DFT results

r2SCAN+rVV10 gives KNaPaCl6 [P-31c] a density of states effective mass for electrons of 31 m0, an effective density of states at the conduction band edge at 300 K of 4.4e+21 per cm³, an energy difference from the first conduction band to the next with the same spin of 0.00 eV, an energy offset to the CBM of the other spin channel of 0.33 eV, a density of states effective mass of holes of 26 m0 and an effective density of states in the valence band at 300 K of 3.2e+21 per cm³.
r²SCAN predicts that Ba2ScBiHf2O9 [Cmmm] has a mean atomic volume of 14.1 A^3/atom.
r²SCAN gives La2Pd5Cu2In [P4/mbm] a Cu 3d PDOS per atom integrated over occupied states of 9.7, an occupied Cu 3d band center relative to the Fermi level of -3.26 eV, an In 5s PDOS per atom integrated over occupied states of 1.2, an occupied In 5s band center relative to the Fermi level of -5.83 eV, an In 5p PDOS per atom integrated over occupied states of 2.2 and an occupied In 5p band center relative to the Fermi level of -2.46 eV.
r2SCAN+rVV10 and r2SCAN gives Ag3TaS4 [P-43m] a maximum squared thickness-shear coupling factor of 0.3 %, a max. e31,f (clamped film) of 0.05 C/m2 and an energy harvesting figure of merit in the optimum orientation of 0.05 GPa.
r2SCAN+rVV10 and r2SCAN gives YInGeS4 [P21] (remark: signs depend on the cell's orientation) a piezoelectric coefficient e34 of 0.01 C/m2 and a piezoelectric coefficient e36 of -0.14 C/m2.
r²SCAN gives MgZr2Zn [P4mm] an imaginary dielectric function ε2 (interband only) at 3 eV of 17 and an imaginary dielectric function ε2 (interband only) at 5 eV of 6.3.
PBEsol+DMFT at 600 K with a fixed double counting, paramagnetic predicts that Mn3Ag [Cmcm] (double counting: fixed, kelvin: 600) has a paramagnetic DMFT band gap of 0.0 eV, a maximum persistent local moment μ_loc (one Cartesian component, paramagnetic DMFT) of 3.70 Bohr magnetons and a highest DMFT-calculated instantaneous local moment along the quantization axis of 3.84 Bohr magnetons.
r²SCAN gives Cr3Al [Immm] an E_hull of 0.0 meV/atom, a cohesive energy of the solid of 3.65 eV atom⁻¹ and a theoretical density of 5.71 g/cc.
r²SCAN gives Na2BiAcF8 [Pmmm] a Bi–F nearest-neighbor distance of 2.35 Å, a Na–F nearest-neighbor distance of 2.41 Å and an Ac–F nearest-neighbor distance of 2.47 Å.
r²SCAN predicts that AuTi2S4 [Fd-3m] has an asymmetry parameter of the electric field gradient at S of 0.00, a size of the S NMR quadrupolar coupling CQ of 7.45 MHz and a max. NQR freq. (S) of 3.73 MHz.
r2SCAN+U gives BiCo2BP2O10 [P21/m] (at 300 K) a median free path ℓ of the phonons that carry heat of 39 nm, a thermal-conductivity-weighted median phonon group velocity of 3.0 km s⁻¹ and a median relaxation time τ of the heat carriers of 13 ps.
r2SCAN+rVV10 with HSE06 band edges predicts that a vanadium atom occupying a Zn lattice site in CdZn4Te4S [Imm2] (site 4d at 0 0.41 0.05) (remark: further charges may be stable) has a number of unpaired electrons (q = +1) of 2 and a number of unpaired electrons (q = 0) of 3.
r²SCAN gives Mg3Ag5 [Cmmm] a bare conduction-electron plasma energy Ep of 8.27 eV, a lowest plasmon frequency of 7.84 eV, a localized surface plasmon resonance quality factor −ε1/ε2 at 633 nm of 2.1, a solar absorptance at zero transmittance of 15 %, a visible light transmittance of a 10 nm film of 36 % and a hyperbolic spectral bandwidth Δ(ħω) of 0.00 eV.
r2SCAN+rVV10 predicts that Cs4K2BiAs [P-6m2] has an energy separation ΔE to the next valence band of 0.05 eV.
r2SCAN+rVV10 predicts that tetragonal Ba2Nb5O9(001)/hexagonal Cr2AlC(10-10) has an ideal work of separation of 1.15 J m-2, a shortest interfacial contact distance of 1.80 Å and a V_CPD of -1.23 eV.
HSE06+D3(BJ) predicts that SiGeO4 [I41/a] has a lowest zone-center optical phonon frequency (negative if imaginary) of 85.16 cm-1.
r2SCAN+rVV10 with HSE06 band edges predicts that trigonal La2O2S(0001) covered by tetragonal ThOSe(001), coincidence cell 2 has an Ev(film) - Ev(substrate) of -0.433 eV and an Ec(film) - Ec(substrate) of -3.21 eV.
r²SCAN predicts that Sr4ZrIr2O9 [P321] has a mean atomic volume of 14.0 A^3/atom.
r2SCAN+rVV10 predicts that Fm-3m TbAs(100) on P42/mnm ZnF2(100) has a shortest interfacial contact distance of 2.15 Å and a dipole potential step across the interface of -1.25 eV.
r²SCAN gives BaAg2SiSTe3 [Cm] (remark: doubtful) a conduction-band effective mass of 0.48 m0.
r²SCAN predicts that Zr2TaFe5B2 [P4/mbm] has a mean atomic volume of 11.8 A^3/atom.
r²SCAN gives AgAuO2 [I4122] a worst-axis ρ0λ of 147 ×10⁻¹⁶ Ω m².
r²SCAN predicts that NdTm3S6 [P21/m] (remark: 4f levels left out) has a constant-volume temperature coefficient of the bandgap at 300 K of -0.31 meV/K, a constant-volume zero-point band-gap renormalisation of -119 meV and a vibrational correction to the static bandgap at 300 K without lattice expansion of -173 meV.
HSE06 + SOC predicts that holes in Ca2HfSnO6 [P21/c] has a thermopower S with 1e+18 carriers/cm³ at 900 K of 902 μV K⁻¹, a thermopower S with 1e+19 carriers/cm³ at 900 K of 703 μV K⁻¹, a thermopower S with 1e+20 carriers/cm³ at 900 K of 505 μV K⁻¹ and a thermopower S with 1e+21 carriers/cm³ at 900 K of 308 μV K⁻¹.